Computed values

formula; space group; case; theory; remark; result
RhB; P63/mmc; -; HSE06 + SOC; -; "undoped carriers of each sign (300 K) 2.7e+21 per cm³; undoped carriers of each sign (600 K) 2.7e+21 per cm³; undoped carriers of each sign (900 K) 2.7e+21 per cm³"
NiHfF₆; Fm-3m; (100) surface, terminated by a half-occupied layer of F, with NiHfF₄ beneath, from the bulk band edges; r2SCAN+U; -; surface electron affinity 3.79 eV
DyIr₂Si₂; P4/nmm; -; r²SCAN; -; "colour CIELAB (L*) 76; colour CIELAB (a*) 1; colour CIELAB (b*) 5; colour CIELAB (C*) 5"
Sc₂MnRh₅B₂; P4/mbm; -; r²SCAN; -; "resistivity times mean free path along worst axis 41.5 ×10⁻¹⁶ Ω m²; spin polarisation of current 44 %"
Er(SeO3)F; P21/c; -; r²SCAN; -; isochoric specific heat at 298 K 0.375 J/(g K)
Y₂Pt₃CuSi₄; P-4m2; (100) surface, YPt₂Si₂-terminated, with YPtCuSi₂ beneath and, on the other side, YPtCuSi₂-terminated, with YPt₂Si₂ beneath; r²SCAN; -; "mean surface energy 1.55 J/m²; mean tensile surface stress averaged over directions 2.4 N/m"
W₃VCrN₅; R3m; -; HSE06; not the ground state; formation energy -0.29 eV/atom
Li4UF8; Pnma; -; HSE06; -; sizes of the largest moments within atomic spheres (U) 1.67 μB
SrGa₂Ge₂O₈; P2₁/c; Li_Sr; r2SCAN with HSE06 band edges; -; "unpaired electrons (charge +2) 1; unpaired electrons (charge +1) 0.00; unpaired electrons (charge 0) 1; unpaired electrons (charge -1) 0.00"
CeRuSiH; P4/nmm; -; r²SCAN; -; "electrons per atom (filled shells, Si 3p) 2.7; band centre from the Fermi level (filled shells, Si 3p) -3.02 eV; electrons per atom (filled shells, H 1s) 1.1; band centre from the Fermi level (filled shells, H 1s) -4.27 eV"
WN₂; Fd-3m; P_N, 1 out of 16; r2SCAN+D3(BJ); -; substitution energy 2.28 eV
Ni₈Si₂P; Immm; -; r²SCAN; -; "electrons per atom (filled shells, Ni 3d) 8.9; band centre from the Fermi level (filled shells, Ni 3d) -2.23 eV; electrons per atom (filled shells, Si 3p) 3.2; band centre from the Fermi level (filled shells, Si 3p) -4.91 eV; electrons per atom (filled shells, P 3p) 3.7; band centre from the Fermi level (filled shells, P 3p) -6.03 eV"